DFT results

## Au1 Cs2 Na1 O1 (P4/mmm)
MACE-MPA-0 (machine-learned potential) results
cell volume: 164.4 Å³
number of formula units Z: 1

## Hf2 O6 Si1 (P2/c)
r2SCAN meta-GGA results
unit cell volume: 423.4 Å³
number of formula units Z: 4

## Au1 Cu1 Ni8 Sn2 (P3m1)
DFT (PBEsol) results
unit cell volume: 149.3 Å³
number of formula units Z: 1
volume per atom: 12.44 Å³

## ordered Si0.75Ge0.25 (C2/m)
PET-MAD-S 1.6 (machine-learned potential) results
unit-cell volume (16 atoms): 332.4 Å³

## PtCuPS2 (Cmc21)
DFT (PBEsol) results
unit-cell volume (Z = 4): 324.8 Å³
volume per atom: 16.24 Å³

## Ag1 Al1 Cd2 Te4 (I-42m)
DFT-LDA results
volume of the unit cell: 490.4 Å³
number of formula units Z: 2

## Li1 Mg2 Zr2 (I4/mmm)
PET-OMat-S (machine-learned potential) results
remark: doubtful: it relaxed to a cell whose proportions differ from the given one's by over 8%
cell volume (Z = 2): 210.3 Å³
volume per atom: 21.03 Å³

## Si2 Ti1 V2 Zr1 (I4mm)
HSE06 hybrid DFT results
unit cell volume: 182.6 Å³
number of formula units Z: 2